GGA-PBEsol run on Mg2SnTe4 (I-4), compare: mixture finished: volume calculated with the PBEsol functional = 33.81 Å³/atom, E_form at the PBEsol level = -0.477 eV per atom